Calculated properties

When SrPt4P6 in C2/c is calculated with DFT-r2SCAN, the C44 is 53.3 GPa, the C55 is 58.4 GPa, the C66 is 122 GPa, the C15 is 3.2 GPa, the C25 is -1.6 GPa and the C35 is -7.0 GPa.